Simulation summary

crystal & symmetry & method & remark & result \\
\hline
As$_{3}$Cu$_{4}$P$_{5}$Si & P$\bar{1}$, no. 2 & HSE06 & - & net magnetic moment 0.00 μB per formula unit \\
wurtzite CdS & P63mc & r2SCAN & - & net magnetic moment 0.00 μB/formula unit \\
AgBaBi & Pmmn, no. 59 & r²SCAN+rVV10 & - & magnetic moment per formula unit 0.00 μB \\
CuO$_{4}$Tc & P6$_{3}$mc, no. 186 & r²SCAN+U+rVV10 & - & magnetic moment per formula unit 0.00 μB \\
B$_{4}$CaPt$_{4}$ & P4$_{2}$/n, no. 86 & r2SCAN & - & net magnetic moment 0.00 μB per formula unit \\
MnSc2S2Se2 & P1 & vdW-DF-cx+U & another spin order may be lower & magnetic moment 5.00 μB per formula unit \\
CrMoN$_{6}$Ti$_{4}$ & C2/m, no. 12 & PBEsol & another spin order may be lower & net moment per formula unit 2.17 μB \\
CrF$_{5}$Rb$_{2}$ & P4/mmm, no. 123 & PBEsol & - & magnetic moment per formula unit 0.00 μB \\
AuClCs$_{2}$ & P4/mmm, no. 123 & r²SCAN+rVV10 & - & net moment 0.00 μB per formula unit \\
NaInO2 & R-3m & r²SCANh & - & total spin moment 0.00 μB per formula unit \\
Al$_{7}$Be$_{4}$CrO$_{16}$ & Pm, no. 6 & r²SCAN+U & - & net moment per formula unit 0.00 μB \\
AlIn$_{3}$SSe$_{5}$ & P3$_{1}$, no. 144 & r²SCAN+rVV10 & - & total magnetic moment 0.00 μB/formula unit \\
F$_{4}$FeSr & I4/mcm, no. 140 & r²SCAN+U & - & magnetic moment 0.00 μB per formula unit \\
Ge$_{2}$Nb$_{5}$S$_{10}$ & Cmcm, no. 63 & r²SCAN+rVV10 & - & total spin moment 0.00 μB/formula unit \\
Cs$_{2}$Se$_{3}$Sn & C2/m, no. 12 & r2SCAN & - & magnetic moment 0.00 μB per formula unit \\
CsCuS$_{3}$Sn & P2$_{1}$/m, no. 11 & r²SCAN+rVV10 & - & magnetic moment per formula unit 0.00 μB \\
Be$_{7}$P$_{2}$Se$_{4}$ & P6$_{3}$/mmc, no. 194 & r²SCAN+rVV10 & - & total magnetic moment 0.00 μB/formula unit \\
ScHCl & R-3m & r2SCAN & - & total magnetic moment per formula unit 0.00 μB \\
VOF & R-3m & r2SCAN & another spin order may be lower & net moment per formula unit 2.00 μB \\
CHg$_{4}$N$_{3}$Ti$_{8}$ & P$\bar{3}$m1, no. 164 & r2SCAN & - & net moment 0.00 μB per formula unit \\
Y2PBr2 & P-3m1 & r²SCAN+rVV10 & - & total magnetic moment per formula unit 0.00 μB \\
CoGaNb$_{4}$Te$_{4}$ & Ibam, no. 72 & r²SCAN+rVV10 & - & total magnetic moment per formula unit 0.00 μB \\
FePdPt & P3m1, no. 156 & PBE & not the ground state & total spin moment per formula unit 3.67 μB \\
Cl$_{6}$ScU & C2/m, no. 12 & r²SCAN+rVV10 & - & total magnetic moment per formula unit 0.00 μB \\